DFT results

monoclinic SO$_3$ (space group P2$_1$/c), (100) slab, terminated by 2 O, with S beneath, from the bulk band edges / r2SCAN+rVV10 / surface ionization energy: 9.70 eV
SrGeN2 (space group P21/c), (100) surface / DFT-r2SCAN / surface ionization energy: 2.85 eV
rhombohedral MgSnSi$_2$O$_6$ (space group R3), two-dimensional (2D) nanosheet, 1L / r2SCAN-L (remark: doubtful) / surface ionization energy: 4.60 eV
monoclinic ZnInVF$_6$ (space group C2), (100) slab, terminated by a half-occupied layer of F, with a half-occupied layer of F and F beneath, from the bulk band edges / r2SCAN+U / surface ionization energy: 6.08 eV